First-principles data

K$_3$MnRe$_2$O$_9$ in P$\bar{3}$m1, #164; r2SCAN+U; width of hyperbolic range: 0.21 eV; mean interband ε2 from 800 to 2500 nm: 2.2
HgMnTe$_2$ in R3m, #160; r2SCAN+rVV10; width of hyperbolic range: 0.00 eV; mean interband ε2 from 800 to 2500 nm: 19
La$_2$Pd$_3$AgGa$_4$ in P$\bar{4}$m2, #115; DFT (r2SCAN); width of hyperbolic range: 0.00 eV; mean interband ε2 from 800 to 2500 nm: 41
La$_3$ZnO in Imma, #74; r2SCAN+rVV10; width of hyperbolic range: 0.00 eV; mean interband ε2 from 800 to 2500 nm: 38
CaNi5Ga2 in Immm; DFT (r2SCAN); width of hyperbolic range: 0.00 eV; mean interband ε2 from 800 to 2500 nm: 43
Ca$_4$Cd$_3$In in I4/mmm, #139; DFT (r2SCAN); width of hyperbolic range: 0.00 eV; mean interband ε2 from 800 to 2500 nm: 14
Sr$_2$Ag$_3$Al$_4$Si in P$\bar{4}$m2, #115; DFT (r2SCAN); width of hyperbolic range: 0.00 eV; mean interband ε2 from 800 to 2500 nm: 34
Zr6C2O3N in C2/m; DFT (r2SCAN); width of hyperbolic range: 0.60 eV; mean interband ε2 from 800 to 2500 nm: 18
LiZrPt in Cmcm, #63; DFT (r2SCAN); width of hyperbolic range: 0.00 eV; mean interband ε2 from 800 to 2500 nm: 30
RuCuAl$_2$ in P4/mmm, #123; DFT (r2SCAN); width of hyperbolic range: 0.00 eV; mean interband ε2 from 800 to 2500 nm: 24
Sr$_5$Cu$_2$Zn$_5$ in C2/m, #12; DFT (r2SCAN); width of hyperbolic range: 0.00 eV; mean interband ε2 from 800 to 2500 nm: 38
Ti$_6$PdAs$_2$ in P$\bar{6}$2m, #189; DFT (r2SCAN); width of hyperbolic range: 0.00 eV; mean interband ε2 from 800 to 2500 nm: 41
Cu$_2$Zn$_4$Al in Cmmm, #65; DFT (r2SCAN); width of hyperbolic range: 0.00 eV; mean interband ε2 from 800 to 2500 nm: 48
Sc$_3$Zr$_2$Ag in P4/mmm, #123; DFT (r2SCAN); width of hyperbolic range: 0.00 eV; mean interband ε2 from 800 to 2500 nm: 42
Sc$_2$Au$_8$Zn in Immm, #71; DFT (r2SCAN); width of hyperbolic range: 0.00 eV; mean interband ε2 from 800 to 2500 nm: 38
Y2Ni2Cu in Immm; DFT (r2SCAN); width of hyperbolic range: 0.00 eV; mean interband ε2 from 800 to 2500 nm: 38
Rh$_4$PdGa$_3$ in P4/mmm, #123; DFT (r2SCAN); width of hyperbolic range: 0.00 eV; mean interband ε2 from 800 to 2500 nm: 36
TiNbCu$_4$ in Immm, #71; DFT (r2SCAN); width of hyperbolic range: 0.00 eV; mean interband ε2 from 800 to 2500 nm: 28
TaNb6Pd in I4/mmm; DFT (r2SCAN); width of hyperbolic range: 0.00 eV; mean interband ε2 from 800 to 2500 nm: 83
SrAgIn$_3$ in I4mm, #107; DFT (r2SCAN); width of hyperbolic range: 0.00 eV; mean interband ε2 from 800 to 2500 nm: 23
La$_2$Au$_3$Al in Pmm2, #25; DFT (r2SCAN); width of hyperbolic range: 0.00 eV; mean interband ε2 from 800 to 2500 nm: 45
Li$_2$Ba$_3$TaO$_6$ in P$\bar{3}$m1, #164; DFT (r2SCAN); width of hyperbolic range: 0.54 eV; mean interband ε2 from 800 to 2500 nm: 0.91
LaPt$_2$GaSi in P4/nmm, #129; DFT (r2SCAN); width of hyperbolic range: 0.00 eV; mean interband ε2 from 800 to 2500 nm: 37
YAuIn$_2$ in P4/mmm, #123; DFT (r2SCAN); width of hyperbolic range: 0.00 eV; mean interband ε2 from 800 to 2500 nm: 32
NbAl in P4/mmm; DFT (r2SCAN); width of hyperbolic range: 0.00 eV; mean interband ε2 from 800 to 2500 nm: 35
SrPdSn$_6$ in Amm2, #38; DFT (r2SCAN); width of hyperbolic range: 0.00 eV; mean interband ε2 from 800 to 2500 nm: 62
Ti3AgC in Cmcm; DFT (r2SCAN); width of hyperbolic range: 0.00 eV; mean interband ε2 from 800 to 2500 nm: 36
Zr$_2$BSe in R$\bar{3}$m, #166; DFT (r2SCAN); width of hyperbolic range: 0.60 eV; mean interband ε2 from 800 to 2500 nm: 4.7
Rh$_3$SnBi$_2$ in Cmcm, #63; DFT (r2SCAN); width of hyperbolic range: 0.00 eV; mean interband ε2 from 800 to 2500 nm: 30
Sc$_5$MgAg$_4$ in P4/mmm, #123; DFT (r2SCAN); width of hyperbolic range: 0.00 eV; mean interband ε2 from 800 to 2500 nm: 18
Rh$_6$CuZn in C2/m, #12; DFT (r2SCAN); width of hyperbolic range: 0.00 eV; mean interband ε2 from 800 to 2500 nm: 81
Sc$_2$AgSe in Cmcm, #63; DFT (r2SCAN); width of hyperbolic range: 0.00 eV; mean interband ε2 from 800 to 2500 nm: 30